According to r2SCAN+rVV10, La3Al2I2 (C2/m) has a C46 of 3.2 GPa.
At the r2SCAN level, orthorhombic La$_{2}$Pd$_{5}$Zn$_{4}$ (Fmmm) shows a real permittivity ε′ at 633 nm of -3.0 and an imaginary part of the dielectric function at 633 nm of 13.